MgxZn1−xTe (x = 0.622) (F-43m), randomly mixed alloy by HSE06 → calculated band gap with spin-orbit coupling 2.55 eV, calculated gap bowing 0.60 eV
Mg3Ru2Ga3 (P-62m) by r2SCAN → bulk modulus 106 GPa
C17H17ClN2O3 (P-1), V_H, on the 2i (0.14, 0.57, 0.31) site by r2SCAN+rVV10 with HSE06 band edges (remark: further charges may be stable) → zero phonon line (electron capture at charge +1) 3.10 eV, relaxation energy (electron capture at charge +1) 0.27 eV, mean phonon energy (electron capture at charge +1) 104 meV, classical barrier to nonradiative capture (electron capture at charge +1) 7.48 eV, emission peak if radiative (electron capture at charge +1) 2.83 eV, emission width at 300 K (electron capture at charge +1) 0.40 eV
baddeleyite (ZrO2), (V_Zr + H_i) complex by HSE06 (remark: the host may rearrange around v_Zr–H_i(+1); shallow levels aren't counted) → highest stable charge 1 e